Calculated properties

We ran r2SCAN on Cu4Pd2Pt in Immm and found that its reflectance at 450 nm is 56 %, its reflectance at 550 nm is 61 %, its reflectance at 633 nm is 63 % and its reflectance at 650 nm is 64 %.
When hole carriers in BeTe4Zn3 in P-43m is calculated with HSE06+SOC, the S (600 K, doping 1e+18 cm⁻³) is 552 uV/K, the S (600 K, doping 1e+19 cm⁻³) is 355 uV/K, the S (600 K, doping 1e+20 cm⁻³) is 172 uV/K and the S (600 K, doping 1e+21 cm⁻³) is 57 uV/K.
When CuFeLi2O9Rh4 in P-6m2 is calculated with r2SCAN+U, by a search for non-collinear orders, the net magnetic moment (non-collinear calculation) is 0.00 μB per formula unit.
We ran r2SCAN+rVV10 on CsPuS4Si in P-1 and found that its number of 5p electrons per cesium atom in filled states is 6.0, its mean energy of the filled cesium 5p states measured from the valence band edge is -8.45 eV, its number of 6d electrons per plutonium atom in filled states is 1.9, its number of 5f electrons per plutonium atom in filled states is 5.3, its mean energy of the filled plutonium 5f states measured from the valence band edge is -0.63 eV and its number of 3p electrons per silicon atom in filled states is 2.2.
We ran r2SCAN+U on Ba2FeO4 in Pnma and found that its dE_g/dP is -1.7 meV/GPa, its calculated derivative of the band gap with respect to ln V is 0.11 eV, its calculated hydrostatic deformation potential of the lowest direct gap (dE/d ln V) is -0.10 eV, its fractional change in magnetic moment per fractional change in volume is 0.12 and its bulk modulus B is 64.7 GPa.
When ordered Mg0.5Hg0.5Se in P2_1/m is calculated with r2SCAN+rVV10 shifted to the HSE06 gap, the calculated offset of the absorption onset above the band gap is 0.07 eV, the optical absorption edge at 10 μm⁻¹ (direct transitions only) is 2.32 eV, the direct absorption coefficient at 589 nm is 7.2 per μm and the theoretical maximum power conversion efficiency of a 0.5 μm thick solar cell from direct absorption is 30.1 %.
We ran r2SCAN+rVV10 on In2SeTe2 in I4_1md and found that its E_hull is 83 meV atom⁻¹, its cohesive energy of the solid is 3.02 eV/atom, its crystallographic density D_x is 4.68 g/cm³ and its formation energy per atom including spin-orbit coupling is -0.418 eV/atom.
We ran r2SCAN on BaLi4As2 in R-3m (on the lattice of BaLi4Sb2) and found that its harmonic average of the effective mass of holes over crystal directions is 0.397 m_0.